| formula | symmetry | case | theory | result |
|---|---|---|---|---|
| orthorhombic MoCa<sub>3</sub>N<sub>4</sub> | Pmn2<sub>1</sub> | calculated at 300 K | r²SCAN | median mean free path (MFP) of heat-conducting phonons 51 nm; median group speed of heat-conducting phonon modes 3.7 km s⁻¹; median lifetime of heat-carrying phonons 14 ps |
| rhombohedral Co<sub>3</sub>Fe<sub>6</sub>Y<sub>2</sub>Lu | R-3m | - | r²SCAN | enthalpy of formation -0.1 eV/atom |